We ran Tersoff (force field) on 4H-Ge and found that its volume of the conventional unit cell (8 atoms) is 181.0 Å³.

When Pb4Si7C in Pm is calculated with DFT (PBEsol), the conventional cell volume (Z = 1) is 269.9 Å³.

We ran HISS on MgCd5Zn4Sn2 in I4/mmm and found that its volume of the conventional unit cell is 493.6 Å³, its number of formula units Z is 2 and its volume per atom is 20.57 Å³.

We ran r2SCAN+rVV10 on NiNbS4 in P-6m2 and found that its conventional cell volume (6 atoms) is 109.8 Å³ and its volume per atom is 18.30 Å³.

We ran r2SCAN meta-GGA on Hf2Cu2Si2AsP in P4mm and found that its conventional cell volume is 123.1 Å³, its number of atoms in the cell is 8 and its volume per atom is 15.38 Å³.

We ran PET-OMAD-S (machine-learned potential) on Hf5P4 in I4/m and found that its unit cell volume is 367.6 Å³ and its number of atoms in the cell is 18.

We ran r2SCAN meta-GGA on BaIn3Ta4O12 in R-3m and found that its unit-cell volume (hexagonal axes) is 901.8 Å³ and its number of formula units Z is 3.

When YIrAl2 in Cmcm is calculated with HSE06 hybrid DFT, the cell volume V is 304.1 Å³, the number of atoms in the cell is 16 and the volume per atom is 19.01 Å³.

When KBaMnO4 in Pnma is calculated with r2SCAN+U, the conventional cell volume (28 atoms) is 464.2 Å³.

When InAl2NAs2 in P3m1 is calculated with DFT (PBEsol), the unit cell volume (Z = 1) is 120.3 Å³.

We ran DFT (PBE) on inverse perovskite Ca3TlN and found that its cell volume (5 atoms) is 121.2 Å³.

We ran TPSS on BaLaIr in P3m1 and found that its volume of the unit cell (Z = 1) is 114.3 Å³ and its volume per atom is 38.11 Å³.

We ran r2SCAN meta-GGA on Co2Sn3 in R-3c and found that its cell volume (hexagonal axes) is 581.7 Å³ and its number of formula units Z is 6.

When KSiB3 in Pnnm is calculated with r2SCAN+rVV10, the unit cell volume is 257.0 Å³ and the number of atoms in the cell is 20.

When MgZn2O3 in I4/mmm is calculated with PET-MAD-S 1.6 (machine-learned potential), the volume of the unit cell (12 atoms) is 115.0 Å³.

We ran PBE+D3(BJ) on alpha-CuAlCl4 and found that its unit cell volume (12 atoms) is 284.8 Å³.

We ran r2SCAN+rVV10 on EuUI6 in C2/c and found that its unit cell volume is 1443 Å³, its number of formula units Z is 4 and its volume per atom is 45.10 Å³.

When MgAg2 in P6_3/mmc is calculated with PET-OMat-S (machine-learned potential), the cell volume V (Z = 4) is 237.2 Å³.

When InGa5P2Sb4 in P3m1 is calculated with DFT (PBEsol), the cell volume is 318.6 Å³, the number of atoms in the cell is 12 and the volume per atom is 26.55 Å³.

When Ca3InN3 in Cmcm is calculated with r2SCAN meta-GGA, the volume of the unit cell is 478.2 Å³ and the number of atoms in the cell is 28.

We ran DFT-LDA on Sr2BaPbS4 in P2/m and found that its cell volume V is 217.4 Å³ and its number of formula units Z is 1.

We ran r2SCAN meta-GGA on La2Pd2Zn15 in R-3m and found that its cell volume V (hexagonal axes) is 931.4 Å³, its number of formula units Z is 3 and its volume per atom is 16.34 Å³.

When CoNi5Ti in I4mm is calculated with r2SCAN meta-GGA, the cell volume (14 atoms) is 158.2 Å³ and the volume per atom is 11.30 Å³.

When Lu2TaNbO8 in Immm is calculated with DFT (PBEsol), the unit cell volume is 305.3 Å³ and the number of formula units Z is 2.